amorphous LuYO3–4H-SiC interface by r²SCAN with hybrid band edges (remark: a learned potential made the glass) → valence-band offset (4H-SiC minus LuYO3) 2.638 eV
amorphous Zr0.6Ti0.4O2 on GaN by r²SCAN with hybrid band edges (remark: a learned potential made the glass) → valence-band offset (GaN minus Zr0.6Ti0.4O2) 1.03 eV
crystalline HfMoC2–amorphous HfO2 interface by r²SCAN with HSE06 band edges (remark: a learned potential made the glass; doubtful) → Schottky barrier height for holes 3.832 eV
Pt(111)/single-layer Bi2Se3 junction by r²SCAN+rVV10 with HSE06 band edges (remark: this method failed a lab check: a barrier's change between two contacts, against spectra) → Schottky barrier height for holes 1.43 eV
crystalline Nb3TaN4 on amorphous Al2O3 with 4.5 O/nm² between them by r²SCAN with HSE06 band edges (remark: a learned potential made the glass; doubtful) → Schottky barrier height for holes 3.229 eV
Sb(01-12)/single-layer BiOI junction by r²SCAN+rVV10 with HSE06 band edges (remark: this method failed a lab check: a barrier's change between two contacts, against spectra) → Schottky barrier height for holes 2.333 eV
largely disordered Tl3Ru–amorphous Al2O3 interface, with 7 interfacial O atoms per nm² by r²SCAN with HSE06 band edges (remark: a learned potential made the glass; doubtful) → Schottky barrier height for holes 3.006 eV
crystalline Ta3Hf on amorphous ZrO2 with 4.5 O/nm² between them by r²SCAN with HSE06 band edges (remark: a learned potential made the glass; doubtful) → Schottky barrier height for holes 4.298 eV